Calculated properties

With r²SCAN, we obtain for Mg3(SO4)2(OH)2 (#96) a unit cell volume (68 atoms) of 718.1 Å³.
Calculations on rocksalt SrTe (#225) with PBEsol yield a volume of the conventional unit cell (8 atoms) of 288.5 Å³.
With r²SCAN, we obtain for MgZr3N (#156) a cell volume V of 96.30 Å³ and a number of formula units Z of 1.
With PBEsol, we obtain for RbMgSbBr6 (P312) a volume of the conventional unit cell of 327.4 Å³, a number of formula units Z of 1 and a volume per atom of 36.38 Å³.
With HSEsol, we obtain for ZrPd2P2 (#164) a volume of the conventional unit cell (Z = 1) of 79.88 Å³.
Calculations on NbSi3CGe3 (Amm2) with mBEEF yield a cell volume (Z = 2) of 244.3 Å³.
With r²SCAN, we obtain for Ta6Ru6SiTe23 (Cm) a unit cell volume of 1996 Å³ and a number of atoms in the cell of 72.
Calculations on Be5CP2 (#119) with r2SCAN+rVV10 yield a unit-cell volume of 168.3 Å³ and a number of formula units Z of 2.
With r2SCAN+D4, we obtain for V2CAs (P63/mmc) a cell volume V (Z = 2) of 93.44 Å³.
Calculations on Ge2Sb2Te5 (#8) with r²SCAN yield a volume of the unit cell (18 atoms) of 573.0 Å³.
With r2SCAN+rVV10, we obtain for (H3O)Na2(HF)(HF2)2F (#12) a unit cell volume (60 atoms) of 609.0 Å³.
With r²SCAN, we obtain for Al2ScInN4 (#10) a conventional cell volume of 81.09 Å³ and a number of formula units Z of 1.
Calculations on Tm2NiAl6Si4 (#166) with PBE yield a unit-cell volume (hexagonal axes, Z = 3) of 728.5 Å³.
With GFN1-xTB (tight binding), we obtain for Al6NP5 (#25) a cell volume V (12 atoms) of 238.8 Å³.
With revPBE0, we obtain for InAl2AsPSb (#5) a cell volume of 623.1 Å³ and a number of formula units Z of 4.
Calculations on IrAg (#187) with PET-OMat-S (machine-learned potential) yield a unit cell volume (Z = 1) of 31.86 Å³.
With r2SCAN+rVV10, we obtain for LuNi2P2 (#164) a volume of the conventional unit cell of 74.43 Å³, a number of formula units Z of 1 and a volume per atom of 14.89 Å³.
With PBEsol, we obtain for Ca4Pd4ZnAg (#12) a cell volume V of 418.9 Å³ and a number of formula units Z of 2.
Calculations on CaMg3Cd2Bi4 (C2/m) with r2SCAN+rVV10 yield a volume of the conventional unit cell of 578.0 Å³ and a number of formula units Z of 2.
Calculations on Rh3In2Al (#10) with r²SCAN yield a unit cell volume (Z = 1) of 92.70 Å³.
Calculations on AlGa3N3P (#6) with r²SCAN yield a conventional cell volume of 105.8 Å³, a number of atoms in the cell of 8 and a volume per atom of 13.23 Å³.
With r²SCAN, we obtain for LiBeBO3 (#9) a volume of the conventional unit cell of 189.1 Å³ and a number of atoms in the cell of 24.
With r2SCAN+D3(BJ), we obtain for Bi2Si3Se9 (#176) a unit cell volume (28 atoms) of 852.3 Å³.
Calculations on BiSe2Cl4 (#2) with HSE06+D3 yield a unit cell volume of 436.9 Å³ and a number of atoms in the cell of 14.
With PET-OMat-S (machine-learned potential), we obtain for Sc2GeSe (R-3m) a unit-cell volume (hexagonal axes, Z = 3) of 252.5 Å³.
With AM05, we obtain for Ni3Pb (#139) a unit cell volume of 104.2 Å³ and a number of atoms in the cell of 8.
With r²SCAN, we obtain for ScB3C (Pbam) a conventional cell volume (20 atoms) of 195.4 Å³ and a volume per atom of 9.770 Å³.
With PBEsol, we obtain for HfZr2Se4 (#1) a conventional cell volume (14 atoms) of 303.4 Å³ and a volume per atom of 21.67 Å³.
Calculations on CuPt-ordered InGaAs2 (R3m) with revPBE+D3(BJ) yield a cell volume V (hexagonal axes) of 312.1 Å³, a number of atoms in the cell of 12 and a volume per atom of 26.01 Å³.
With PBEsol, we obtain for PbCuSeF (#129) a volume of the conventional unit cell (8 atoms) of 142.2 Å³.
With r2SCAN+D3(BJ), we obtain for C6H4BCl3N2Se (#12) a volume of the conventional unit cell of 964.3 Å³ and a number of atoms in the cell of 68.
Calculations on hexagonal close-packed Tc with PBEsol yield a cell volume V (2 atoms) of 28.02 Å³.